DFT results

Task: estimate the HSE06, as a correction to r²SCAN+rVV10 result for the (01-12) surface of LiAsF6 (R-3).
Answer: surface ionization energy I from DFT-HSE06 12.19 eV and depth of the HSE06 conduction band edge below the vacuum level at the most stable surface 3.78 eV

Task: estimate the HSE06, as a correction to r²SCAN+rVV10 result for the (11-20) surface of ZnGa4As4S (R3m).
Answer: surface ionization energy I from DFT-HSE06 5.24 eV and depth of the HSE06 conduction band edge below the vacuum level at the most stable surface 3.74 eV

Task: estimate the HSE06, as a correction to r²SCAN result for a (211)-oriented surface of pyrochlore Hf<sub>2</sub>Gd<sub>2</sub>O<sub>7</sub> (against: SiC) (remark: a learned potential puts a cut that couldn't be used 0.49 J/m² lower).
Answer: surface ionization energy I from DFT-HSE06 6.63 eV and surface electron affinity (EA) from the HSE06 hybrid functional 1.63 eV